DFT results

We ran r²SCAN on silicon monoselenide (space group Cmc2₁, #36) and found that its V/N is 25.6 Å^3/atom.

We ran r²SCAN on Ga₃Cu₂Hf₂ (space group C2/m, #12) and found that its interband imaginary permittivity ε″ at 0.5 eV is 37, its interband imaginary permittivity ε″ at 0.75 eV is 34, its interband imaginary permittivity ε″ at 1 eV is 29, its interband imaginary permittivity ε″ at 1.25 eV is 25, its interband imaginary permittivity ε″ at 1.5 eV is 26 and its interband imaginary permittivity ε″ at 2 eV is 20.

When hole transport in Ti₂CaO₅ (space group Pmmn, #59) is calculated with r2SCAN + SOC, the S (900 K, doping 1e+18 cm⁻³) is 865 μV/K, the S (900 K, doping 1e+19 cm⁻³) is 666 μV/K, the S (900 K, doping 1e+20 cm⁻³) is 468 μV/K and the S (900 K, doping 1e+21 cm⁻³) is 272 μV/K.

We ran HSE on O on As's site in CuAu-ordered GaAlAs2 (space group P-4m2) and found that its (-/+) thermodynamic transition level above the valence band edge is 1.17 eV and its (-/+) thermodynamic transition level below the conduction band edge is 0.67 eV.